Simulation summary

HSE06 hybrid DFT run on Ag2BeSnSe4 [I-4], vacancy on the silver sublattice, site 2a: 0 0 0 finished: acceptor ionization energy (0/1-) = 0.06 eV, Ec − ε(0/1-) = 1.37 eV
r2SCAN meta-GGA run on amorphous Fe–Co–Nb (71 at.% Fe, 18 at.% Co and 11 at.% Nb) (remark: a learned potential made the glass; some cells are partly ordered) finished: mass density (ρ) = 8.03 g/cm^3